r2SCAN predicts that YIrIn5 in P4/mmm has a V/N of 22.9 A^3/atom. r²SCAN+rVV10 predicts that I4/mmm La2BiO2(101) on P63mc ZnO(11-20) (remark: this method failed a lab check: work of separation) has a work of separation W_sep of 1.32 J/m2. HSE06+SOC gives electrons in Sc2GeO5 in C2/c a highest power factor normalised by the relaxation time at room temperature of 3.3 ×10¹⁰ W/(m K² s). r2SCAN gives BaYPt2Zn2 in P-3m1 an E_f of -0.87 eV/atom.